Simulation summary

When ScRhNi2 in P4/mmm is calculated with DFT (LDA), the net moment is 0.00 μB/formula unit. We ran DFT (r2SCAN) on C$_3$Ga$_3$Mn$_4$Nb$_2$ in C2/m, monoclinic (remark: the magnetic order is undecided) and found that its net moment is 0.00 μB/formula unit.